First-principles data

Crystal	Space group	Functional	Theoretical least direct gap [eV]
SrP₂O₃N₂	Pmc2₁	DFT-PBE	4.88
MnRuBr₅	C2	r2SCAN+U+rVV10	0.30
Rb₃Mo₂HBr₈	Cm	r2SCAN+U+rVV10	3.04
CmBO₃	R-3c	DFT-HSE06	5.98